Simulation summary

[a photovoltaic cell's simulation (drift-diffusion, with HSE06's gap and AMSET on r2SCAN's bands)] orthorhombic In3Te4Br in No. 33: PCE under solar illumination = 15.2 %, fill factor under solar illumination = 80 %, short-circuit current per unit incident power under solar illumination = 198 mA/W, PV cell open circuit voltage under solar irradiation = 0.96 V